Calculated properties

Task: estimate the r²SCAN result for Mg$_3$Ru$_3$Ge$_2$Si [P$\bar{6}$2m].
Answer: energy above hull 7 meV/atom, cohesive energy 4.47 eV/atom, states at Fermi level 0.40 per eV per atom, unenhanced Sommerfeld coefficient 8.46 mJ/(mol K²) and density 6.80 g/cm³

Task: estimate the PET-MAD, by thermodynamic integration result for LiIrIn$_2$ [Fm$\bar{3}$m].
Answer: melting point by a universal potential 1275 K, heat of fusion by a universal potential 90.4 kJ/mol and change of volume on melting by a universal potential 16.5 %

Task: estimate the GGA-PBEsol result for SnAs [P6$_3$/mmc].
Answer: lowest optical phonon at the zone centre (negative if imaginary) 65.23 cm⁻¹, mean linear thermal expansion coefficient at 300 K 15.55 10⁻⁶/K, thermal expansion coefficient across the c axis at 300 K 14.54 10⁻⁶/K, thermal expansion coefficient along the c axis at 300 K 17.57 10⁻⁶/K, mean Grüneisen parameter at 300 K 1.871 and heat capacity at constant pressure at 300 K 50.30 J/(mol K)

Q: What does r²SCAN give for YAgOTe [P4/nmm]?
A: The vibrational entropy (50 K) is 22.4 J/(mol K), the vibrational entropy (100 K) is 57.6 J/(mol K), the vibrational entropy (200 K) is 108.4 J/(mol K), the vibrational entropy (298 K) is 143.2 J/(mol K), the vibrational entropy (600 K) is 209.6 J/(mol K) and the vibrational entropy (1000 K) is 259.6 J/(mol K).

Q: What does r²SCAN give for Sr(SCN)2 [C2/c]?
A: The vibrational entropy (50 K) is 23.1 J/(mol K), the vibrational entropy (100 K) is 66.5 J/(mol K), the vibrational entropy (200 K) is 133.7 J/(mol K), the vibrational entropy (298 K) is 182.0 J/(mol K), the vibrational entropy (600 K) is 281.4 J/(mol K) and the vibrational entropy (1000 K) is 361.2 J/(mol K).

Task: estimate the r²SCAN result for Au5Sn with Ag on 4 of 20 Au sites and Ga on 1 of 4 Sn sites.
Answer: volume change on forming from the elements -3.87 %, heat of formation -0.0592 eV/atom and energy above competing phases 0.0073 eV/atom

Q: What does r²SCAN give for TbMnSi [P4/nmm]?
A: The energy above hull is 0.0 meV/atom, the states at Fermi level is 0.41 per eV per atom, the unenhanced Sommerfeld coefficient is 2.88 mJ/(mol K²), the density is 6.91 g/cm³ and the net moment without 4f moments is 0.00 μB per formula unit.

Q: What does r²SCAN give for NbW [Cmme]?
A: The lowest optical phonon at the zone centre (negative if imaginary) is 98.88 cm⁻¹, the mean linear thermal expansion coefficient at 300 K is 5.471 10⁻⁶/K, the mean Grüneisen parameter at 300 K is 1.656, the heat capacity at constant pressure at 300 K is 48.32 J/(mol K) and the entropy at 298.15 K is 64.16 J/(mol K).